Calculated properties

an YInO<sub>3</sub>/SrTi<sub>0.75</sub>Sn<sub>0.25</sub>O<sub>3</sub> heterostructure, coherently strained to (001)-oriented PrScO<sub>3</sub> was studied in a dielectric-dependent hybrid+SOC (remark: this method failed a lab check: barrier for electrons), where its CBO (SrTi0.75Sn0.25O3 − YInO3) equals -1.144 eV.
Within r2SCAN+U, AgCoPdO4 in Imma is found to have a number of 4d electrons per silver atom in filled states of 9.7, a barycentre of the filled part of the Ag 4d band referenced to the valence band edge E<sub>v</sub> of -2.11 eV, a number of 3d electrons per cobalt atom in filled states of 7.2, a barycentre of the filled part of the Co 3d band referenced to the valence band edge E<sub>v</sub> of -2.49 eV, a number of 4d electrons per palladium atom in filled states of 8.0 and a barycentre of the filled part of the Pd 4d band referenced to the valence band edge E<sub>v</sub> of -3.95 eV.
Sr2Au4AlGe3 in P-4m2 was studied in r2SCAN, where its g(E<sub>F</sub>) equals 0.36 per eV per atom.
trigonal Ag<sub>2</sub>Sc<sub>2</sub>TiS<sub>6</sub> in P-31m was studied in r2SCAN shifted to the HSE06 gap, where its RI at 589 nm (polarization ⊥ c) equals 4.14 and its c-axis refractive index at 589 nm equals 3.61.
monoclinic Bi<sub>2</sub>Te<sub>3</sub> in C2/m was studied in r2SCAN+SOC (remark: The undoped crystal's own electrons and holes change the coefficient by 10 μV/K or more up to 10¹⁹ per cm³ at 300 K, up to 10²⁰ at 600 K and up to 10²⁰ at 900 K, and the second set's often at heavier doping and lower temperature too. Those values, of which some even have their sign reversed, hang on the gap, and on giving electrons and holes the same relaxation time. r2SCAN usually makes a gap too narrow. HSE06 gives these bands a gap of 0.13 eV), where its intrinsic Seebeck coefficient along the direction of highest electrical conductivity at room temperature equals -113 μV K⁻¹, its intrinsic Seebeck coefficient along the direction of highest electrical conductivity at 600 K equals -107 μV K⁻¹, its intrinsic Seebeck coefficient along the direction of highest electrical conductivity at 900 K equals -92 μV K⁻¹, its zero-doping Seebeck coefficient at room temperature in the second most conductive principal direction equals -42 μV K⁻¹, its zero-doping Seebeck coefficient at 600 K in the second most conductive principal direction equals 10 μV K⁻¹ and its zero-doping Seebeck coefficient at 900 K in the second most conductive principal direction equals 39 μV K⁻¹.
Within r2SCAN with HSE06 band edges, Si on Sb's site in SbO2F in Cc is found to have a 0–0 transition energy for electron capture starting from charge state 0 of 1.89 eV, a lattice relaxation energy for electron capture by the 0 charge state of 1.84 eV, a mean phonon energy E<sub>ph</sub> for capture of an electron by the 0 charge state of 51 meV, a Huang–Rhys factor (lower bound) for electron capture in the 0 charge state of 36.1 and a classical energy barrier to non-radiative electron capture by the defect in charge state 0 of 0.00 eV.
trigonal ordered BaCd<sub>0.5</sub>Zn<sub>0.5</sub>OSe in P3m1 was studied in r2SCAN shifted to the HSE06 gap, where its RI at 589 nm (polarization ⊥ c) equals 2.40 and its c-axis refractive index at 589 nm equals 2.16.
Within HSE06, CuV3(PO4)4 in Pm is found to have a theoretical E<sub>g</sub> (direct) of 1.80 eV.
Within r2SCAN, rhombohedral Ca<sub>3</sub>Pt<sub>8</sub>Cu in R3m is found to have a lightness in the CIE L*a*b* color space of 81, a color coordinate a* of 0.00, a CIE b* of 3 and a chroma in the CIE L*a*b* colour space of 3.
Within r2SCAN+rVV10, orthorhombic Ba<sub>2</sub>MnGaS<sub>5</sub> in Cmc2<sub>1</sub> is found to have an energy above the convex hull of 78 meV atom⁻¹, an E<sub>coh</sub> of 4.50 eV atom⁻¹ and a density of 4.24 g cm⁻³.
K2Mg2Si2O7 in P-31m was studied in GW (G₀W₀@r2SCAN), where its theoretical energy gap equals 8.65 eV.
orthorhombic BaCu<sub>5</sub>Au<sub>7</sub> in Imm2 was studied in r2SCAN, where its lightness in the CIE L*a*b* color space equals 82, its color coordinate a* equals 1, its CIE b* equals 7 and its chroma in the CIE L*a*b* colour space equals 7.
Within r2SCAN, triclinic Na<sub>3</sub>Gd(PO<sub>4</sub>)<sub>2</sub> in P-1 is found to have a mean atomic volume of 12.1 Å³/atom.
Within r2SCAN, tetragonal LaRhPdIn<sub>2</sub> in P4/nmm is found to have a shortest Pd–In distance of 2.61 Å, a shortest Rh–In distance of 2.64 Å and a shortest La–Rh distance of 3.35 Å.
tetragonal Mn<sub>2</sub>PtGe in P4/mmm (uniaxial [100] strain of -2.4%) was studied in SCAN, where its density of states N(E) averaged over approximately E<sub>F</sub> ± 0.2 eV equals 0.539 states/eV per atom, its avg. Fermi velocity v<sub>F</sub> equals 4.789 10⁵ m/s, its spin polarisation in the vicinity of the Fermi level equals 4.66 % and its largest local magnetic moment (spin contribution) equals 3.895 Bohr magnetons.
Within r2SCAN+U+rVV10, orthorhombic TlMo<sub>2</sub>O<sub>2</sub>Cl<sub>7</sub> in Pmmn is found to have a CBM effective mass of 17.00 m_0.
Within r2SCAN+rVV10, the TiSi<sub>2</sub>(111) [Fddd]/W(100) [Im-3m] interface, lattice match 3 is found to have a separation work of 5.14 J m⁻², a smallest cross-interface atomic separation of 2.36 Å and a contact potential difference of 0.229 eV.
Ga on V's site in GaVO4 in Cmcm (in the growth that favours it most) was studied in r2SCAN with HSE06 band edges, where its formation energy (charge +1, Fermi level at VBM) equals 1.27 eV, its formation energy (charge -1, Fermi level at VBM) equals 5.79 eV and its formation energy (charge -2, Fermi level at VBM) equals 8.25 eV.
trigonal NaScCdCl<sub>6</sub> in P3 was studied in PBEsol, where its min. optical phonon freq. at Γ (imag. as negative) equals 28.37 cm-1, its mean electronic dielectric constant ε<sub>∞</sub> equals 4.237, its polarization-averaged long-wavelength refractive index equals 2.058 and its birefringence n<sub>∥</sub> − n<sub>⊥</sub> relative to the optic axis equals 0.132.
Within r2SCAN+U, tetragonal BiMg<sub>30</sub>MnO<sub>32</sub> in P4/mmm is found to have a bismuth electric field gradient (V<sub>zz</sub>) of -164 ×10²¹ V/m², an electric field gradient asymmetry η at the bismuth nucleus of 0.00, a magnitude of e²qQ/h at the Bi site of 1673 MHz, a highest zero-field quadrupole resonance frequency of the Bi nuclei of 279 MHz, a manganese electric field gradient (V<sub>zz</sub>) of 2.10 ×10²¹ V/m² and an electric field gradient asymmetry η at the manganese nucleus of 0.00.
Within r2SCAN, monoclinic ordered BeGeAs<sub>0.5</sub>P<sub>1.5</sub> in C2 (at 300 kelvin) is found to have a lattice thermal conductivity along the a axis of 54 W/m·K, a lattice thermal conductivity along [010] of 50 W/m·K and a lattice thermal conductivity along the c axis of 51 W/m·K.
a-(Hf<sub>0.75</sub>Si<sub>0.13</sub>Ge<sub>0.12</sub>)O<sub>2</sub> was studied in r2SCAN+rVV10 (remark: a learned potential made the glass; this method failed its lab check; its conductivities tend to be low), where its κ<sub>AF</sub> at 100 K equals 0.354 W/m·K, its κ<sub>AF</sub> at 150 K equals 0.482 W/m·K, its κ<sub>AF</sub> at 200 K equals 0.580 W/m·K, its κ<sub>AF</sub> at 250 K equals 0.653 W/m·K, its κ<sub>AF</sub> at 400 K equals 0.774 W/m·K and its κ<sub>AF</sub> at 500 K equals 0.812 W/m·K.
LaNpO4(OH)2 in P-1 was studied in r2SCAN, where its number of 5f electrons per neptunium atom in filled states equals 3.5, its barycentre of the filled part of the Np 5f band referenced to the valence band edge E<sub>v</sub> equals -1.97 eV, its number of 2p electrons per oxygen atom in filled states equals 4.6, its barycentre of the filled part of the O 2p band referenced to the valence band edge E<sub>v</sub> equals -2.21 eV, its number of 1s electrons per hydrogen atom in filled states equals 0.3 and its barycentre of the filled part of the H 1s band referenced to the valence band edge E<sub>v</sub> equals -5.22 eV.
hexagonal In<sub>3</sub>Sn in P6<sub>3</sub>/mmc was studied in LDA (remark: doubtful), where its density of states N(E) averaged over approximately E<sub>F</sub> ± 0.2 eV equals 0.480 states/eV per atom.
A random alloy of Bi<sub>0.5</sub>Ca<sub>1.5</sub>Ru<sub>2</sub>O<sub>7</sub> in Fd-3m was studied in r2SCAN, where its E<sub>mix</sub> equals -37.8 meV atom⁻¹, its regular-solution coefficient of the mixing energy equals -1.108 eV per shared site, its spin magnetisation per atom equals 0.00 Bohr magnetons per atom, its density equals 5.97 g cm⁻³ and its V/V<sub>Vegard</sub> − 1 equals -0.5 %.
Within r2SCAN, rhombohedral Ba<sub>12</sub>MgIn<sub>7</sub> in R-3 is found to have a magnetic polarization J of 0.036 T and a spin polarization of the density of states at the Fermi level of -44 %.
YB2C in P42/mbc was studied in r2SCAN, where its number of 4d electrons per yttrium atom in filled states equals 1.9, its occupied Y 4d band center relative to the Fermi level equals -3.82 eV, its number of 2p electrons per boron atom in filled states equals 2.4, its occupied B 2p band center relative to the Fermi level equals -4.92 eV, its number of 2p electrons per carbon atom in filled states equals 3.3 and its occupied C 2p band center relative to the Fermi level equals -5.01 eV.
CaRh2B2 in Fddd was studied in r2SCAN+SOC (remark: The undoped crystal's own electrons and holes change the coefficient by 10 μV/K or more up to 10²¹ per cm³ at 300 K, up to 10²¹ at 600 K and up to 10²¹ at 900 K, and the second set's often at heavier doping and lower temperature too. Those values hang on the overlap, and on giving electrons and holes the same relaxation time. r2SCAN can close a real gap. HSE06 gives these bands no gap), where its undoped Seebeck coefficient at room temperature in the density-of-states scattering model equals 5 μV K⁻¹, its undoped Seebeck coefficient at 600 K in the density-of-states scattering model equals 12 μV K⁻¹ and its undoped Seebeck coefficient at 900 K in the density-of-states scattering model equals 20 μV K⁻¹.
the monoclinic InGa<sub>3</sub>N<sub>4</sub>(010) [wurtzite (11-20)]/tetragonal Cu<sub>2</sub>ZnSnS<sub>4</sub>(100) interface was studied in r2SCAN+rVV10, where its separation work equals 1.35 J m⁻², its smallest cross-interface atomic separation equals 1.78 Å and its interfacial dipole shift equals -0.608 eV.
tetragonal CaInGa<sub>2</sub> in P4/mmm was studied in r2SCAN, where its number of 4p electrons per gallium atom in filled states equals 2.2 and its occupied Ga 4p band center relative to the Fermi level equals -2.62 eV.
tetragonal V<sub>5</sub>NiPt<sub>4</sub> in P4/mmm was studied in r2SCAN, where its magnitude of m<sub>s</sub>(Ni) with SOC equals 0.38 Bohr magnetons and its total spin magnetization with SOC equals 0.47 μB per formula unit.
an In contact to AlGaSb<sub>2</sub>(001) was studied in r2SCAN with HSE06 band edges (remark: this method failed a lab check: a barrier's change between two contacts on one III–V crystal; this method failed a lab check: a barrier's change between two nitrides or other such compounds on Si or Ge), where its Schottky barrier Φ<sub>n</sub> equals 0.64 eV and its Schottky barrier Φ<sub>p</sub> equals 0.21 eV.